Calculated properties

Q: What does HSE06+D3(BJ) give for SeS2 (C2)?
A: The cell volume (6 atoms) is 147.3 Å³.

Q: What does r2SCAN+rVV10 give for Al1 B1 Mg1 O4 (No. 62)?
A: The cell volume (Z = 4) is 240.5 Å³.

Task: estimate the PBEsol result for Nb4 V1 (No. 166).
Answer: cell volume (hexagonal axes, 15 atoms) 249.9 Å³

Q: What does PBEsol give for WMoRh2 (Pmm2)?
A: The cell volume is 57.37 Å³, the number of atoms in the cell is 4 and the volume per atom is 14.34 Å³.

Q: What does LDA give for Al1 Ga5 Sb6 (No. 6)?
A: The cell volume (Z = 1) is 335.2 Å³.

Task: estimate the PBEsol result for Cu1 Se2 Y1 (No. 156).
Answer: cell volume (Z = 1) 89.13 Å³

Task: estimate the MACE-MPA-0 (machine-learned potential) result for Mo1 Ni1 Si4 Ti2 (No. 6).
Answer: cell volume (Z = 1) 112.5 Å³

Q: What does PBEsol give for Ca3 Mg1 O4 (No. 65)?
A: The cell volume (Z = 2) is 201.7 Å³.

Task: estimate the HSE06 result for NaMgAsO4 (I-4).
Answer: cell volume 215.0 Å³ and number of atoms in the cell 14

Q: What does PBE give for Co4SnP8 (I41/a)?
A: The cell volume (52 atoms) is 799.2 Å³ and the volume per atom is 15.37 Å³.

Q: What does r2SCAN+U give for F6 Lu1 V1 (No. 74)?
A: The cell volume (32 atoms) is 658.6 Å³ and the volume per atom is 20.58 Å³.

Task: estimate the PBEsol result for Al1 Ga7 (No. 187).
Answer: cell volume (8 atoms) 140.6 Å³

Task: estimate the PBEsol result for Ge3 Si1 (No. 156).
Answer: cell volume (4 atoms) 87.95 Å³

Task: estimate the r2SCAN result for Ge1 La4 O2 Sn3 Y4 (No. 38).
Answer: cell volume 737.8 Å³ and number of formula units Z 2

Task: estimate the r2SCAN result for LaPtGe (Pmmn).
Answer: cell volume 523.2 Å³ and number of atoms in the cell 24

Task: estimate the PBEsol result for Bi6TeO12 (R-3).
Answer: cell volume (hexagonal axes, 57 atoms) 868.4 Å³

Task: estimate the r2SCAN+rVV10 result for Cu1 Mo1 S2 (No. 1).
Answer: cell volume 252.8 Å³, number of formula units Z 4 and volume per atom 15.80 Å³

Q: What does r2SCAN give for B1 C1 Ti2 (No. 51)?
A: The cell volume (Z = 8) is 339.5 Å³ and the volume per atom is 10.61 Å³.

Q: What does r2SCAN give for Cs2KInCl6 (C2/m)?
A: The cell volume (Z = 2) is 660.8 Å³ and the volume per atom is 33.04 Å³.

Q: What does PET-OMat-S (machine-learned potential) give for Hf1 S4 Si1 (No. 141)?
A: The cell volume (Z = 4) is 508.6 Å³.

Task: estimate the r2SCAN+rVV10 result for Pa5 Sb3 Sn1 (No. 193).
Answer: cell volume (Z = 2) 458.5 Å³

Q: What does r2SCAN give for Al2 Hf1 Zr9 (No. 123)?
A: The cell volume is 261.2 Å³ and the number of formula units Z is 1.

Task: estimate the PBE result for C2 Zr3 (No. 194).
Answer: cell volume (Z = 2) 159.1 Å³ and volume per atom 15.91 Å³

Task: estimate the r2SCAN result for Ca3 Mg1 Te4 (No. 221).
Answer: cell volume 248.8 Å³ and number of formula units Z 1